Simulation summary

Cs3Rb2AuBi2 (space group R-3m)
functional: r2SCAN+rVV10 shifted to the HSE06 gap
ordinary refractive index at 589 nm: 3.16
refractive index n in the crystallographic c direction at λ = 589 nm: 5.17